Computed values

In experiments on Ag3Sn (Pmmn), the band gap is 0 eV (a metal, no gap). At the DFT-r2SCAN level, Ag3Sn in Pmm2, No. 25 shows a calculated E_gap with SO coupling of 0.00 eV.